K2HgHCl5 (space group Cmc2_1) / r2SCAN+rVV10 / Cl 3p orbital occupancy per atom 5.6 / centre of gravity of the occupied Cl 3p states with respect to the top of the valence band -1.47 eV
KZnSbS3 (space group P2_1/m) / r2SCAN+rVV10 / Sb 5p orbital occupancy per atom 2.3 / S 3p orbital occupancy per atom 4.9 / centre of gravity of the occupied S 3p states with respect to the top of the valence band -2.16 eV
Cs5GeAs3 (space group Pnma) / r2SCAN+rVV10 / Cs 5p orbital occupancy per atom 5.9 / centre of gravity of the occupied Cs 5p states with respect to the top of the valence band -9.66 eV / Ge 4s orbital occupancy per atom 1.3 / centre of gravity of the occupied Ge 4s states with respect to the top of the valence band -8.88 eV / Ge 4p orbital occupancy per atom 2.6 / As 4s orbital occupancy per atom 1.7
CaLaAgFeO6 (space group Pc) / r2SCAN+U / Ag 4d orbital occupancy per atom 9.1 / centre of gravity of the occupied Ag 4d states with respect to the top of the valence band -4.08 eV / La 5d orbital occupancy per atom 1.1 / centre of gravity of the occupied La 5d states with respect to the top of the valence band -2.64 eV / La 4f orbital occupancy per atom 0.2 / centre of gravity of the occupied La 4f states with respect to the top of the valence band -1.62 eV
YZr4Co5 (space group P4/mmm) / r²SCAN / Y 4d orbital occupancy per atom 2.3 / occupied Y 4d band center relative to the Fermi level -1.98 eV / Zr 4d orbital occupancy per atom 3.2 / occupied Zr 4d band center relative to the Fermi level -2.37 eV / Co 3d orbital occupancy per atom 7.8 / occupied Co 3d band center relative to the Fermi level -2.29 eV
Li3Cu3MnO8 (space group R-3m) / r2SCAN+U / Cu 3d orbital occupancy per atom 8.9 / centre of gravity of the occupied Cu 3d states with respect to the top of the valence band -4.52 eV / Mn 3d orbital occupancy per atom 4.8 / centre of gravity of the occupied Mn 3d states with respect to the top of the valence band -3.65 eV / O 2p orbital occupancy per atom 5.0 / centre of gravity of the occupied O 2p states with respect to the top of the valence band -2.52 eV
Dy12Re5C15 (space group P-62m) / r²SCAN / Dy 5d orbital occupancy per atom 2.0 / occupied Dy 5d band center relative to the Fermi level -3.40 eV / Re 5d orbital occupancy per atom 5.6 / occupied Re 5d band center relative to the Fermi level -3.59 eV / C 2p orbital occupancy per atom 3.2 / occupied C 2p band center relative to the Fermi level -3.91 eV
CoNiAs (space group Pnma) / r²SCAN / Co 3d orbital occupancy per atom 8.0 / occupied Co 3d band center relative to the Fermi level -1.80 eV / Ni 3d orbital occupancy per atom 8.9 / occupied Ni 3d band center relative to the Fermi level -1.78 eV / As 4s orbital occupancy per atom 1.6 / occupied As 4s band center relative to the Fermi level -12.72 eV
(H3O)Ga(H5O2)F5·2H2O (space group Pc) / r2SCAN+rVV10 / Ga 4s orbital occupancy per atom 0.4 / centre of gravity of the occupied Ga 4s states with respect to the top of the valence band -5.58 eV / Ga 4p orbital occupancy per atom 0.6 / centre of gravity of the occupied Ga 4p states with respect to the top of the valence band -3.39 eV / O 2p orbital occupancy per atom 5.0 / centre of gravity of the occupied O 2p states with respect to the top of the valence band -3.15 eV
CaCo2Si3 (space group Cmcm) / r²SCAN / Co 3d orbital occupancy per atom 8.1 / occupied Co 3d band center relative to the Fermi level -2.32 eV / Si 3p orbital occupancy per atom 3.1 / occupied Si 3p band center relative to the Fermi level -4.52 eV
MgRhAs (space group P-62m) / r²SCAN / Rh 4d orbital occupancy per atom 8.4 / occupied Rh 4d band center relative to the Fermi level -2.90 eV / As 4s orbital occupancy per atom 1.7 / occupied As 4s band center relative to the Fermi level -12.20 eV / As 4p orbital occupancy per atom 4.2 / occupied As 4p band center relative to the Fermi level -4.32 eV
Ra2AmReO6 (space group Fm-3m) / r²SCAN / Am 6d orbital occupancy per atom 1.4 / occupied Am 6d band center relative to the Fermi level -4.94 eV / Am 5f orbital occupancy per atom 6.3 / occupied Am 5f band center relative to the Fermi level -1.14 eV / Re 5d orbital occupancy per atom 4.3 / occupied Re 5d band center relative to the Fermi level -4.84 eV
ZnBeSe2 (space group Pna2_1) / r²SCAN / Zn 3d orbital occupancy per atom 10 / centre of gravity of the occupied Zn 3d states with respect to the top of the valence band -6.41 eV / Se 4p orbital occupancy per atom 4.8 / centre of gravity of the occupied Se 4p states with respect to the top of the valence band -2.63 eV
Ca2Ag3Ge2 (space group C2/m) / r²SCAN / Ag 4d orbital occupancy per atom 9.8 / occupied Ag 4d band center relative to the Fermi level -5.07 eV / Ge 4s orbital occupancy per atom 1.7 / occupied Ge 4s band center relative to the Fermi level -8.37 eV / Ge 4p orbital occupancy per atom 3.6 / occupied Ge 4p band center relative to the Fermi level -2.43 eV
Ti4CAs2N (space group P-3m1) / r²SCAN / As 4p orbital occupancy per atom 3.7 / occupied As 4p band center relative to the Fermi level -3.39 eV / N 2p orbital occupancy per atom 4.2 / occupied N 2p band center relative to the Fermi level -5.20 eV
TiV2N (space group P4/nmm) / r²SCAN / Ti 3d orbital occupancy per atom 2.6 / occupied Ti 3d band center relative to the Fermi level -3.29 eV / V 3d orbital occupancy per atom 3.9 / occupied V 3d band center relative to the Fermi level -1.62 eV / N 2p orbital occupancy per atom 4.2 / occupied N 2p band center relative to the Fermi level -5.57 eV
YbNiCu4 (space group F-43m) / r²SCAN / Yb 5d orbital occupancy per atom 2.5 / occupied Yb 5d band center relative to the Fermi level -3.29 eV / Yb 4f orbital occupancy per atom 13.7 / occupied Yb 4f band center relative to the Fermi level -0.32 eV / Ni 3d orbital occupancy per atom 9.0 / occupied Ni 3d band center relative to the Fermi level -0.98 eV
PtCu2 (space group I4_1/amd) / r²SCAN / Pt 5d orbital occupancy per atom 9.2 / occupied Pt 5d band center relative to the Fermi level -3.13 eV / Cu 3d orbital occupancy per atom 9.8 / occupied Cu 3d band center relative to the Fermi level -2.48 eV
Na8P2S (space group C2/m) / r²SCAN / P 3p orbital occupancy per atom 4.8 / centre of gravity of the occupied P 3p states with respect to the top of the valence band -0.81 eV / S 3p orbital occupancy per atom 5.4 / centre of gravity of the occupied S 3p states with respect to the top of the valence band -2.54 eV
Pd3AuBi6Sb2 (space group R-3) / r2SCAN+rVV10 / Bi 6p orbital occupancy per atom 3.1 / occupied Bi 6p band center relative to the Fermi level -2.98 eV / Sb 5s orbital occupancy per atom 1.7 / occupied Sb 5s band center relative to the Fermi level -9.29 eV / Sb 5p orbital occupancy per atom 3.3 / occupied Sb 5p band center relative to the Fermi level -3.01 eV
La6RuAg2 (space group P2_1/c) / r²SCAN / La 5d orbital occupancy per atom 2.3 / occupied La 5d band center relative to the Fermi level -1.33 eV / La 4f orbital occupancy per atom 0.1 / occupied La 4f band center relative to the Fermi level -1.37 eV / Ru 4d orbital occupancy per atom 7.3 / occupied Ru 4d band center relative to the Fermi level -2.23 eV
AgTe2O6 (space group P-31m) / r²SCAN / Ag 4d orbital occupancy per atom 9.9 / occupied Ag 4d band center relative to the Fermi level -2.67 eV / Te 5s orbital occupancy per atom 1.1 / occupied Te 5s band center relative to the Fermi level -11.56 eV / Te 5p orbital occupancy per atom 1.4 / occupied Te 5p band center relative to the Fermi level -8.08 eV
TiPdZn (space group Ama2) / r²SCAN / Ti 3d orbital occupancy per atom 3.0 / occupied Ti 3d band center relative to the Fermi level -1.97 eV / Pd 4d orbital occupancy per atom 9.3 / occupied Pd 4d band center relative to the Fermi level -3.85 eV / Zn 3d orbital occupancy per atom 9.9 / occupied Zn 3d band center relative to the Fermi level -7.71 eV
Pr3Ir4Ge13 (space group Pm-3n) / r²SCAN / Ge 4p orbital occupancy per atom 2.6 / occupied Ge 4p band center relative to the Fermi level -3.56 eV